First-principles data

| compound | space group | case | theory | remark | result |
|---|---|---|---|---|---|
| In2AlSb3 | I-4m2 | - | HSEsol | - | computed smallest valence-to-conduction band separation at the same k-point 0.99 eV; computed E_g (with SOC) 0.74 eV; crystal density 5.36 g/cm3; ΔE vs. competing phases 8 meV atom⁻¹ |
| CdCON2H4Cl2 | P-1, no. 2 | - | r2SCAN+rVV10 | - | number of 2p electrons per nitrogen atom in filled states 4.2; centroid of the occupied N 2p PDOS (E_VBM = 0) -4.56 eV; number of 1s electrons per hydrogen atom in filled states 0.5; centroid of the occupied H 1s PDOS (E_VBM = 0) -7.05 eV; number of 3p electrons per chlorine atom in filled states 5.7; centroid of the occupied Cl 3p PDOS (E_VBM = 0) -1.74 eV |
| Cd(NH2)I | Pmma | - | r2SCAN+rVV10 | - | computed smallest valence-to-conduction band separation at the same k-point 2.93 eV; computed E_g (with SOC) 2.67 eV |
| SnZrNa2Te4 | P2/c, no. 13 | - | DD-r2SCANH with spin-orbit coupling | - | lowest direct band-to-band transition energy minus band gap in DD-r2SCANH 0.13 eV |
| Al2BaTe2Se2 | Cccm, no. 66 | - | r2SCAN+rVV10 | - | mean force-constant self-term for Ba 53 N/m; mean force-constant self-term for Al 156 N/m; mean force-constant self-term for Te 108 N/m; mean force-constant self-term for Se 110 N/m |
| Li2TaO3 | C2/m | - | r2SCAN | - | frequency of the strongest IR mode 258 cm^-1; intensity of the strongest infrared line 474 km/mol; total IR intensity 4416 km/mol; highest LO frequency of the IR-active modes 739 cm^-1 |
| Li4Ba2GeSi | Pmm2 | - | r2SCAN | - | minimum Li–Li interatomic distance 2.68 Å; Li–Si nearest-neighbor distance 2.68 Å; Li–Ge nearest-neighbor distance 2.70 Å; Li–Ba nearest-neighbor distance 3.40 Å |
| TlSbS3 | Cmc21, no. 36 | - | PET-OMat-S+D3(BJ) (machine-learned potential) | - | volume per atom 23.9 Å^3/atom |
| double perovskite Ca2FeOsO6 | P21/c | at 300 K | r2SCAN+U | - | phononic part of the thermal conductivity for heat flow along the crystallographic a axis 5.4 W m-1 K-1; lattice contribution to the b-axis thermal conductivity 5.1 W m-1 K-1; lattice thermal conductivity along the c axis 5.8 W m-1 K-1 |
| film of tetragonal ZnGa2S4 (100) on HfO2 (010) (Pbca) | - | - | r2SCAN+rVV10 | - | minimum interfacial distance 1.98 Å |
| PtCo2NiGe2 | Pmm2 | - | rev-vdW-DF2 | doubtful: it includes the strain energy of another functional's geometry | mixing enthalpy with respect to P4mm PtNi3Ge2 and P4mm PtCo3Ge2 14.61 meV atom⁻¹ |
| Bi2Sn2Se5 | P-3m1 | electrons | HSE06 + spin-orbit coupling | - | peak τ-scaled power factor σS²/τ at room temperature under the constraint abs(S) ≥ 100 μV K⁻¹ 1.6 ×10¹⁰ W/(m K² s); peak τ-scaled power factor σS²/τ at 600 K under the constraint abs(S) ≥ 100 μV K⁻¹ 6.1 ×10¹⁰ W/(m K² s); peak τ-scaled power factor σS²/τ at 900 K under the constraint abs(S) ≥ 100 μV K⁻¹ 10 ×10¹⁰ W/(m K² s) |
| MgCa3O4 | Cmmm, no. 65 | electron transport | HSE06 + spin-orbit coupling | - | max. power factor/τ (T = 300 K) 8.5 ×10¹⁰ W/(m K² s); max. power factor/τ (T = 600 K) 30 ×10¹⁰ W/(m K² s); max. power factor/τ (T = 900 K) 60 ×10¹⁰ W/(m K² s) |
| amorphous GeSbTeSe (atomic ratio Ge:Sb:Te:Se = 23:23:25:29) | - | - | r2SCAN+rVV10 | a learned potential made the glass | volumetric mass density 5.31 g/cm3 |
| LaMoO4F | C2/m | - | r2SCAN | - | ratio of bulk to shear moduli (K/G) 3.84; longitudinal sound velocity v_L 4.58 km/s; shear-wave speed c_s 2.01 km/s; average sound velocity 2.27 km/s; T_D 255 K; κ_L,min 0.68 W m-1 K-1 |
| AlRh5Mg2B2 | P4/mbm, no. 127 | - | r2SCAN | - | Rh–B nearest-neighbor distance 2.14 Å; Rh–Al nearest-neighbor distance 2.56 Å; Mg–B nearest-neighbor distance 2.61 Å |
| B2 AgY | - | V_{Y}^{×} defect, 32-atom cell, Ag-rich | r2SCAN | - | defect formation energy 1.46 eV |
| Mg2BO3F | Pnma, no. 62 | S_{F} defect | r2SCAN with HSE06 band edges | further charges may be stable | no-phonon line energy for electron trapping by the defect in charge state 0 4.07 eV; lattice relaxation energy for electron capture by the 0 charge state 1.45 eV; ⟨ħω⟩ (e⁻ capture, initial q = 0) 69 meV; lower limit of the Huang-Rhys parameter for electron capture at q = 0 20.9; PL peak position for radiative electron capture by the 0 charge state 2.62 eV |
| HgSnSe2 | - | atomically thin sheet, two layers, parallel, Se over a hollow | PET-OMat-S+D3(BJ) (machine-learned potential) | - | interlayer binding energy E_b of the two sheets 0.349 J/m2 |
| Cu6PtPd2 | C2/m, no. 12 | - | r2SCAN | - | minimum Cu–Cu interatomic distance 2.56 Å; Pd–Cu nearest-neighbor distance 2.57 Å; Pt–Cu nearest-neighbor distance 2.59 Å |
| IrCaN | P42/mmc, no. 131 | - | r2SCAN | - | ρ × λ (worst axis) 77.4 ×10⁻¹⁶ Ω m² |
| LiMn4P3O12 | Pnma, no. 62 | - | r2SCAN+U | - | computed VBM–CBM gap 3.77 eV |
| Mn2TiB | Cmcm, no. 63 | - | r2SCAN | - | DOS near E_F (about ±0.4 eV) 0.650 states/eV per atom; spin polarisation near the Fermi level 21.19 %; highest spin moment of any atom 1.001 Bohr magnetons |
| Zr3Cu2Au | P4mm | - | r2SCAN | - | formation energy per atom -0.25 eV per atom |